According to r2SCAN with HSE06's shift, a-Te0.6Sb0.21Ge0.19 (remark: a learned potential made the glass) has an optical constant n at 1550 nm of 4.738.